Computed values

Crystal  Symmetry  Functional  Formation enthalpy [eV per atom]
MoSnSeTe$_3$  P-6m2, hexagonal  rev-vdW-DF2  -0.11